cubic Cu₅FeO₈ (space group F4̄3m)
functional: r2SCAN+U
volume: 10.1 Å³/atom